When AlPGeS (space group P3m1) is calculated with r²SCAN+D3(BJ), the harmonic average of the effective mass of holes over crystal directions is 0.456 m0. We ran DFT-LDA on lead cadmium sulfide (Pb4CdS5) (space group R-3m) and found that its harmonic average of the effective mass of holes over crystal directions is 0.238 m0. We ran r2SCAN meta-GGA on silver hafnium selenide (Ag2HfSe3) (space group C2/m) (under 3 GPa pressure) and found that its harmonic average of the effective mass of holes over crystal directions is 0.756 m0. We ran DFT-LDA on rubidium calcium fluoride (Rb2CaF4) (space group I4/mmm) (remark: doubtful) and found that its harmonic average of the effective mass of holes over crystal directions is 4.790 m0. We ran DFT (PBEsol) on magnesium cadmium zinc sulfide (MgCdZn2S4) (space group R3m) (-1.5% equibiaxial strain in (0001)) and found that its harmonic average of the effective mass of holes over crystal directions is 0.513 m0, its strain energy is 3.849 meV/atom and its mean biaxial stress (tension positive) is -1.801 GPa. We ran DFT-LDA on MgCdO2 (space group I-42d) and found that its harmonic average of the effective mass of holes over crystal directions is 0.797 m0. When potassium thallium oxide (KTlO) (space group C2/m) (-2.4% uniaxial deformation along [010]) is calculated with WC, the harmonic average of the effective mass of holes over crystal directions is 1.503 m0, the strain energy is 2.185 meV/atom and the uniaxial tensile stress (negative in compression) is -1.284 GPa. We ran r2SCAN meta-GGA on NaZnSb (space group P63/mmc) and found that its harmonic average of the effective mass of holes over crystal directions is 0.147 m0. We ran DFT-LDA on β-Si3N4 (ε = -2.4% along [0001], all other strain components zero) and found that its harmonic average of the effective mass of holes over crystal directions is 1.020 m0. When thallium calcium lead bromide (Tl2CaPbBr6) (space group Fm-3m) is calculated with DFT (PBEsol), the harmonic average of the effective mass of holes over crystal directions is 0.917 m0. When strontium lutetium bismuth oxide (Sr2LuBiO6) (space group C2/m) is calculated with MS0 (remark: doubtful), the harmonic average of the effective mass of holes over crystal directions is 1.241 m0. We ran GLLB-SC on lithium tin lead oxide (Li8SnPbO8) (space group Amm2) and found that its harmonic average of the effective mass of holes over crystal directions is 2.061 m0. When RbPt2Se2S (space group C2/m) is calculated with r2SCAN meta-GGA, the harmonic average of the effective mass of holes over crystal directions is 1.040 m0 and the energy relative to the composition-weighted average of RbPt2Se3 and RbPt2S3 in their R-3m forms is 2.001 meV/atom. When sodium indium hydride (Na2InH5) (space group P4/mmm) is calculated with r2SCAN meta-GGA, the harmonic average of the effective mass of holes over crystal directions is 0.725 m0. When CdIn4P4S (space group R3m) is calculated with r2SCAN meta-GGA, the harmonic average of the effective mass of holes over crystal directions is 0.208 m0. We ran rVV10 on ScHI2 (space group R3m) (+4.5% shear strain between [1-100] and [0001]) and found that its harmonic average of the effective mass of holes over crystal directions is 0.983 m0, its strain energy is 1.318 meV/atom and its τ is 0.405 GPa. When cesium scandium sulfide (CsScS2) (space group R-3m) is calculated with DFT (PBEsol), the harmonic average of the effective mass of holes over crystal directions is 0.486 m0, the Voigt–Reuss–Hill shear modulus is 31.55 GPa, the aggregate Young's modulus Y (VRH) is 78.46 GPa, the elastic modulus C11 is 91.30 GPa and the elastic modulus C12 is 26.26 GPa. When Al2NP (space group Pmn21) is calculated with r2SCAN meta-GGA (remark: doubtful), the harmonic average of the effective mass of holes over crystal directions is 0.413 m0. We ran r2SCAN meta-GGA on indium gallium molybdenum oxide (InGaMo2O8) (space group P-3m1) (remark: doubtful) and found that its harmonic average of the effective mass of holes over crystal directions is 2.337 m0. When C4H9Cl2F3O3PSeSb (space group P21/c) is calculated with MS-PBEl, the harmonic average of the effective mass of holes over crystal directions is 3.350 m0. When mercury beryllium sulfide (HgBeS2) (space group Cm) is calculated with DFT (PBEsol), the harmonic average of the effective mass of holes over crystal directions is 0.377 m0, the Voigt–Reuss–Hill shear modulus is 32.59 GPa, the aggregate Young's modulus Y (VRH) is 85.38 GPa, the polycrystalline Poisson's ratio ν (Hill average) is 0.310 and the isotropic aggregate VP is 4.434 km/s. We ran vdW-DF-cx on KLiMgSe2 (space group I-4m2) and found that its harmonic average of the effective mass of holes over crystal directions is 0.938 m0. We ran DFT-LDA on YGaO3 (space group P4mm) (on the lattice of BiGaO3) and found that its harmonic average of the effective mass of holes over crystal directions is 0.984 m0. We ran r2SCAN meta-GGA on Mg3Zn2Se2Te3 (space group Imm2) (remark: doubtful) and found that its harmonic average of the effective mass of holes over crystal directions is 0.436 m0. We ran DFT (PBEsol) on Na2TlCl5 (space group I4mm) (remark: doubtful) and found that its harmonic average of the effective mass of holes over crystal directions is 6.285 m0. When copper silver titanium telluride (Cu3AgTiTe4) (space group I222) is calculated with GLLB-SC, the harmonic average of the effective mass of holes over crystal directions is 1.050 m0. When ordered BeSe0.5Te0.5 (space group I-42d) is calculated with DFT-LDA, the harmonic average of the effective mass of holes over crystal directions is 0.394 m0, the Voigt–Reuss–Hill shear modulus is 49.35 GPa, the aggregate Young's modulus Y (VRH) is 120.9 GPa, the elastic modulus C11 is 120.7 GPa and the elastic modulus C12 is 48.92 GPa. When silver lanthanum yttrium selenide (Ag2LaYSe4) (space group P2/m) is calculated with LDA (VWN) (remark: doubtful), the harmonic average of the effective mass of holes over crystal directions is 0.518 m0. We ran SCAN on calcium magnesium sulfide (CaMg2S3) (space group P-3m1) and found that its harmonic average of the effective mass of holes over crystal directions is 0.557 m0. When sodium hafnium oxide (Na2Hf2O5) (space group C2/m) is calculated with DFT (PBEsol) (remark: doubtful), the harmonic average of the effective mass of holes over crystal directions is 3.531 m0. We ran r2SCAN meta-GGA on strontium calcium vanadium oxide (Sr2CaV2O8) (space group Cm) (remark: doubtful: two programs disagree under PBEsol) and found that its harmonic average of the effective mass of holes over crystal directions is 2.552 m0. We ran DFT (PBEsol) on Ag4CuAuNb2Te8 (space group I-4m2) and found that its harmonic average of the effective mass of holes over crystal directions is 0.470 m0.